KCu3Te2 (C2/m) | r2SCAN | density: 5.70 g/cm³ | energy above competing phases: 20 meV/atom | cohesive energy: 3.24 eV/atom
LiYSiO4 (Cc) | r2SCAN | density: 4.03 g/cm³ | energy above competing phases: 34 meV/atom | cohesive energy: 6.34 eV/atom
RbScCl2F2 (P4/mmm), no spin | r2SCAN | density: 2.85 g/cm³ | cohesive energy: 4.74 eV/atom
LiAlTe2 (lithium aluminum telluride) (Pnma) | r2SCAN+rVV10 | density: 3.96 g/cm³ | cohesive energy: 3.36 eV/atom
TbAg2In (Fm-3m) | PBE | density: 9.41 g/cm³ | energy above competing phases: -39 meV/atom | states at Fermi level: 0.36 per eV per atom
enargite-type copper selenophosphate | r2SCAN | density: 5.47 g/cm³ | energy above competing phases: -24 meV/atom | cohesive energy: 3.35 eV/atom
rhombohedral chromium(III) selenide | r2SCAN+rVV10 | density: 5.63 g/cm³ | energy above competing phases: -25 meV/atom | cohesive energy: 3.95 eV/atom | states at Fermi level: 0.03 per eV per atom [lab value: Cr2Se3 (M (monoclinic, I2/m), C2/m): density = 5.84 g/cm³ (X-ray density); Cr2Se3 (phase not stated): cohesive energy = 3.47 eV per atom (heats of formation)]
TbTh2Al6 (P6/mmm) | r2SCAN | density: 6.28 g/cm³ | energy above competing phases: 34 meV/atom | states at Fermi level: 0.38 per eV per atom
CuMnTeO6 (Pnn2) | r2SCAN+U | density: 5.77 g/cm³ | energy above competing phases: 24 meV/atom
HfRh3B4 (P63/m) | r2SCAN | density: 10.31 g/cm³ | energy above competing phases: 90 meV/atom | cohesive energy: 6.52 eV/atom | states at Fermi level: 0.26 per eV per atom
HeAlF3 (Fd-3m) | r2SCAN+rVV10 | density: 2.58 g/cm³ | energy above competing phases: 42 meV/atom | cohesive energy: 4.37 eV/atom
KLiF2 (P4/mmm) | r2SCAN | density: 2.49 g/cm³ | energy above competing phases: 123 meV/atom | cohesive energy: 3.97 eV/atom
LiMgCl3 (P-31m) | r2SCAN+rVV10 | density: 2.05 g/cm³ | cohesive energy: 3.58 eV/atom
PaPtGe (P63mc) | r2SCAN | density: 13.44 g/cm³ | cohesive energy: 6.24 eV/atom | states at Fermi level: 0.308 per eV per atom
Be5SiB3 (Imm2) | PBE | density: 2.33 g/cm³ | energy above competing phases: -21 meV/atom | cohesive energy: 4.72 eV/atom | states at Fermi level: 0.13 per eV per atom
WFeSi (F-43m) | r2SCAN | density: 10.62 g/cm³ | cohesive energy: 5.93 eV/atom
FeO (iron(II) oxide) (Ama2) | r2SCAN+U | density: 5.04 g/cm³ | energy above competing phases: 45 meV/atom [lab value: FeO (Fm-3m): density = 5.8 g/cm³ (293 K)]
Mn3CrTe4 (I-42m) | r2SCAN+rVV10 | density: 5.40 g/cm³ | energy above competing phases: 83 meV/atom | cohesive energy: 3.46 eV/atom | states at Fermi level: 0.57 per eV per atom
HgSbF3 (R3m) | rev-vdW-DF2 | density: 5.76 g/cm³ | energy above competing phases: 97 meV/atom
SiC (silicon carbide) (Pbca) | r2SCAN | density: 3.09 g/cm³ | energy above competing phases: 91 meV/atom | cohesive energy: 6.35 eV/atom [lab value: SiC (6H, 15R and 3C mixture): density = 3.22 g/cm³ (ceramic, hot-pressed, mixed polytypes); SiC (zinc blende, F-43m): cohesive energy = 1185 kJ/mol]
SrPbMnO4 (I4mm) | r2SCAN+rVV10 | density: 7.63 g/cm³ | cohesive energy: 5.06 eV/atom
K2TiOS2 (Cmc21), no spin | PBE | density: 2.02 g/cm³ | cohesive energy: 4.50 eV/atom
CoO(OH) (cobalt oxyhydroxide) (P21/c) | r2SCAN+rVV10 | density: 5.65 g/cm³ | energy above competing phases: -23 meV/atom | cohesive energy: 4.55 eV/atom [lab value: CoO(OH) (NaHF2 type, R-3m): density = 4.92 g/cm³ (X-ray density, X-ray powder diffraction)]
MoNiB2 (Pnma) | r2SCAN | density: 8.02 g/cm³ | energy above competing phases: -4 meV/atom | states at Fermi level: 0.28 per eV per atom